Computed values

| compound | space group | case | method | remark | result |
|---|---|---|---|---|---|
| AlZrC<sub>2</sub> | R-3m, #166 | lattice fixed to that of HfZrC<sub>2</sub> | PBEsol | - | calculated energy gap 0.0 eV |
| Al<sub>5</sub>P<sub>3</sub>As<sub>2</sub> | Imm2, #44 | - | PBE | - | calculated energy gap 1.5 eV |
| B<sub>4</sub>P<sub>3</sub>N | P-43m, #215 | - | PBE | doubtful | one-third of the trace of the high-frequency dielectric tensor 9.137; isotropically averaged refractive index n(λ → ∞) 3.023 |
| antifluorite Li<sub>2</sub>Te | Fm-3m, #225 | - | PBE | - | Poisson's ratio (Hill) 0.211; speed of sound (longitudinal, polycrystalline) 3.868 km/s; transverse sound velocity v<sub>t</sub> of the polycrystalline aggregate 2.340 km/s; Debye temperature derived from elastic moduli 270.5 K |